DFT results

Formula, Symmetry, Case, Functional, Remark, Result
NbBi, Pmma, -, r²SCAN+rVV10, -, intensity reflection coefficient at 450 nm 51 %; intensity reflection coefficient at 550 nm 55 %; intensity reflection coefficient at 633 nm 56 %; intensity reflection coefficient at 650 nm 55 %
monoclinic Au₂La₆NS, "P2₁/c, #14", -, r²SCAN+rVV10, -, volume per atom 27.7 Å³/atom
NiWO₄(120)/cubic HfO₂(110), -, -, r²SCAN+rVV10, -, work of interfacial separation 1.81 J m-2; shortest film–substrate distance 1.91 angstrom; interfacial dipole energy 1.49 eV
orthorhombic In₃Ga₃As₂Bi₄, "Pmm2, #25", -, PBEsol, -, bulk modulus K 44 GPa
hexagonal magnesium platinum gallium silicide Mg₄Pt₂GaSi (112̄0) surface, "P6̄m2, #187", 8.6 Å film, PBEsol, -, γ_surf 1.23 J m-2
PbₓCr₁₋ₓTe (x = 0.933), "Fm3̄m, #225", random-alloy phase, r²SCAN+rVV10, -, volume per atom 33.5 Å³/atom
c-boron nitride, -, nearest-neighbor V_B–Mg_B pair, PBE0, Mg_B–v_B(-4) may not be converged; Mg_B–v_B can rearrange into a lower defect; v_B(-3) may not be converged, "pair binding energy (Mg_B′ + V_B′′′ ⇌ (Mg_B-V_B)′′′′, isolated defects minus complex) -1.77 eV"
hexagonal niobium chromium gallium carbide NbCrGaC, "P6̄m2, #187", -, r²SCAN, -, bulk modulus K 172 GPa